Computed values

Task: estimate the DFT (LDA) result for α-Sn.
Answer: unit cell volume 269.5 Å³, number of atoms in the cell 8 and volume per atom 33.69 Å³

Task: estimate the DFT (LDA) result for Bi2 I1 La1 O4 in No. 123.
Answer: cell volume V 148.1 Å³ and number of formula units Z 1

Q: What does DFT-PBEsol give for C4 Ge1 Li4 in No. 11?
A: The unit-cell volume is 227.2 Å³ and the number of atoms in the cell is 18.

Task: estimate the hybrid DFT (HSE06) result for SrIn2 in I41/amd.
Answer: unit cell volume (12 atoms) 391.7 Å³

Task: estimate the hybrid DFT (HSE06) result for intermetallic ZrSn2 in No. 63.
Answer: volume of the conventional unit cell (12 atoms) 274.0 Å³

Task: estimate the PET-OMat-S (machine-learned potential) result for intermetallic Sr3Ca3Zn2 in No. 10.
Answer: unit-cell volume 600.8 Å³ and number of formula units Z 2

Q: What does DFT (LDA) give for Mo1 Se1 Te1 in No. 156?
A: The volume of the conventional unit cell (12 atoms) is 265.6 Å³.

Q: What does DFT (r2SCAN) give for strontium lead zirconium oxide (SrPbZr2O6) in No. 123?
A: The unit cell volume (10 atoms) is 143.5 Å³.